Computed values

[r²SCAN+rVV10] Pt₂Te (No. 194): mean atomic volume = 19 Å³/atom
[r²SCANh] ordered Mg₀.₅Hg₀.₅S (No. 26): calculated band gap = 2.2 eV
[DFT-PBEsol] barium hexafluorogermanate (No. 225), on the lattice of BaSnF6 (remark: without LO-TO splitting): maximum zone-center phonon frequency (no LO-TO splitting) = 567 1/cm
[r²SCAN with HSE06 band edges] cubic In₅AgS₈, point defect Mg_In, site 4c at 0.25 0.25 0.25, in the growth that favours it most (remark: further charges may be stable): defect formation energy with EF halfway between the VBM and CBM = 0.54 eV
[DFT-r2SCAN] AgCr2Se4 (Fd-3m): E_form = -0.7 eV atom⁻¹
[DFT-r2SCAN] GaZnCu₂S₄ (No. 121): elastic modulus c11 = 107 GPa, elastic modulus c12 = 73.2 GPa, elastic modulus c13 = 70.7 GPa, elastic modulus c33 = 112 GPa, elastic modulus c44 = 46.5 GPa, elastic modulus c66 = 38.0 GPa
[DFT-r2SCAN] Rh₄Y₅Ge₁₀ (No. 127) (remark: metallic, and in good metals electrons carry most of the heat): ratio of bulk to shear moduli (K/G) = 2.07, longitudinal speed of sound = 5.12 km s⁻¹, vt = 2.78 km s⁻¹, average acoustic velocity = 3.10 km s⁻¹, θD = 346 K, κ_min = 0.83 W m-1 K-1
[r²SCAN+rVV10] Bi₂Sc₂Rb₂S (No. 139): unscreened plasma frequency = 1.26 eV, rms Fermi velocity ⟨v_F²⟩^(1/2) = 3.14 ×10⁵ m/s, ρ0 × λ = 102 ×10⁻¹⁶ Ω m², lowest plasma frequency ωp = 1.04 eV, largest intraband plasma frequency = 1.36 eV, product of resistivity and electron mean free path along the most favourable axis = 92.1 ×10⁻¹⁶ Ω m²